Computed values

When Mn3ZnC (Pm-3m) is calculated with MS-B86bl, the unit-cell volume (Z = 1) is 61.49 Å³.